Task: estimate the r²SCAN+rVV10 result for MnPSe3 (0001) (space group #148) (outermost layer 3 Se, subsurface P).
Answer: cleavage energy 17.9 meV/Å² and tensile surface stress averaged over directions 0.0 N/m